Calculated properties

Compound & Symmetry & Theory & Remark & Result \\
\hline
Li$_5$RuO$_4$ & No. 12 & GGA-PBEsol & other calculations of this phase find no net moment & net moment 3.0 μB/formula unit \\
BaCu2Ge2 & I4/mmm & r2SCAN meta-GGA & - & total spin moment per formula unit 0.00 μB \\
Cu$_4$CoSc$_2$AlF$_{24}$ & No. 10 & r2SCAN+U & the magnetic order is undecided & net magnetic moment per f.u. 4.00 Bohr magnetons \\
Fe$_5$Co$_3$Ni$_2$ & No. 65 & GGA-PBEsol & another spin order may be lower & net moment 18.33 μB/formula unit \\